Simulation summary

* SrMnO2I in Cmcm, at 600 K: r2SCAN+U v_median of heat carriers along the axis of smallest κ 1.5 km/s, median lifetime of phonons carrying heat along the worst-conducting direction 5.2 ps